Computed values

According to PBEsol+DMFT, Nb₂ScO₆(001) surface (P2₁/c) (5.7 Å film) has a coefficient of the T-linear term in the electronic heat capacity of 6.939 mJ/(mol K²).

According to PBEsol+DMFT, NbO (P4/nmm) has a coefficient of the T-linear term in the electronic heat capacity of 4.122 mJ/(mol K²). When NbO (ordered defect NaCl, Pm-3m) is measured, the Sommerfeld coefficient is 2.48 mJ/(mol K²).

According to PBEsol+DMFT, Ta₃Nb (P4₂/mmc) has a coefficient of the T-linear term in the electronic heat capacity of 8.244 mJ/(mol K²).

According to PBEsol+DMFT, Ir₂FeW (I4/mmm) has a coefficient of the T-linear term in the electronic heat capacity of 25.488 mJ/(mol K²).

At the PBEsol+DMFT level, Co₂SiGe₂ (P-3m1) shows a coefficient of the T-linear term in the electronic heat capacity of 6.770 mJ/(mol K²).

At the PBEsol+DMFT level, BiNi₂LaSb(100) surface (P4/nmm) (9.1 Å film) shows a coefficient of the T-linear term in the electronic heat capacity of 9.535 mJ/(mol K²).

At the PBEsol+DMFT level, Al₂MnGe(001) surface (Cmcm) (3.9 Å film) shows a coefficient of the T-linear term in the electronic heat capacity of 11.480 mJ/(mol K²).

At the PBEsol+DMFT level, AgPdY₂ (Fm-3m) (on the lattice of Sc2PdAg) shows a coefficient of the T-linear term in the electronic heat capacity of 7.480 mJ/(mol K²).

At the PBEsol+DMFT level, NiCu₅Co₄ (P2/m) (on the lattice of Co4Pt5Ni) shows a coefficient of the T-linear term in the electronic heat capacity of 220.5 mJ/(mol K²).

According to PBEsol+DMFT, LaPtPdIn (P63mc) has a coefficient of the T-linear term in the electronic heat capacity of 4.892 mJ/(mol K²).

At the PBEsol+DMFT level, AgAu₄Ni (P4/mmm) shows a coefficient of the T-linear term in the electronic heat capacity of 9.762 mJ/(mol K²).

At the PBEsol+DMFT level, CuAl2-type NiTa₂ (+1.5% biaxial strain in the (001) plane) shows a coefficient of the T-linear term in the electronic heat capacity of 7.680 mJ/(mol K²).

According to PBEsol+DMFT, AlAuTi(110) surface (I4mm) (8.3 Å film) has a coefficient of the T-linear term in the electronic heat capacity of 12.174 mJ/(mol K²).

At the PBEsol+DMFT level, InPd₃ (Pm-3m) (+0.8% uniaxial strain along [111]) shows a coefficient of the T-linear term in the electronic heat capacity of 4.760 mJ/(mol K²).

According to PBEsol+DMFT, NbW2CrN2 (P4mm) has a coefficient of the T-linear term in the electronic heat capacity of 5.562 mJ/(mol K²).

According to PBEsol+DMFT, MoNbHf₄N₆ (Amm2) has a coefficient of the T-linear term in the electronic heat capacity of 8.65 mJ/(mol K²).